HILu [R-3m] / r2SCAN+rVV10 / E_above_hull: 0.0 meV atom⁻¹ / cohesive energy of the solid: 3.88 eV/atom / density of states at the Fermi level: 0.09 per eV per atom / γ_bare: 0.63 mJ/(mol K²) / mass density: 7.78 g/cm³ / SOC-corrected formation energy: -1.073 eV/atom
Bi₄Hg₃Sb₂ [P-1] / r2SCAN+rVV10 / E_above_hull: 56 meV atom⁻¹ / cohesive energy of the solid: 1.95 eV/atom / density of states at the Fermi level: 0.29 per eV per atom / γ_bare: 6.03 mJ/(mol K²) / mass density: 10.11 g/cm³ / SOC-corrected formation energy: 0.062 eV/atom